CsTiO(AsO4) (Pna21) | DFT-r2SCAN | electron effective mass: 6.00 electron masses